{"compound": "ScTi₃In₃", "space_group": "P6₃/m", "method": "r2SCAN", "bulk modulus [GPa]": 86}
{"compound": "Sc₅InGa₄", "space_group": "P4/mmm", "method": "r2SCAN", "bulk modulus [GPa]": 80}
{"compound": "tetragonal diplatinum silicide", "method": "r2SCAN", "bulk modulus [GPa]": 228}
{"compound": "Al₃PAsSb", "space_group": "C222₁", "method": "PET-OMAD-S (machine-learned potential)", "bulk modulus [GPa]": 65}
{"compound": "La₂AuGe", "space_group": "P2₁/m", "method": "r2SCAN", "bulk modulus [GPa]": 64}
{"compound": "Ta₄C₂PS", "space_group": "P6̄m2", "method": "r2SCAN", "bulk modulus [GPa]": 229}
{"compound": "Ca₂IrB₁₀", "space_group": "Pbam", "method": "r2SCAN", "bulk modulus [GPa]": 173}
{"compound": "Ga₄SnSb₂Te", "space_group": "I4̄2m", "method": "r2SCAN", "bulk modulus [GPa]": 48}